We ran r²SCAN on TiSr3GeO7 (#107) and found that its formation enthalpy is -2.99 eV atom⁻¹.
We ran r2SCAN+U on Cu3Mn2O8 (P-1) and found that its formation enthalpy is -1.03 eV atom⁻¹.
We ran r2SCAN+U on RhCoBa2O6 (#139) and found that its formation enthalpy is -1.93 eV atom⁻¹.
We ran r²SCAN on 2H-copper scandium oxide (#194) and found that its formation enthalpy is -2.59 eV atom⁻¹.
We ran r2SCAN+rVV10 on TaIn2NaCs4S8 (#137) and found that its formation enthalpy is -1.29 eV atom⁻¹.
We ran r2SCAN+rVV10 on YCaSe2 (#166) and found that its formation enthalpy is -2.17 eV atom⁻¹.
We ran r2SCAN+rVV10 on ScBiS2 (#1) and found that its formation enthalpy is -1.43 eV atom⁻¹.
When LaCo2Ga5 (Immm) is calculated with r²SCAN, the formation enthalpy is -0.41 eV atom⁻¹.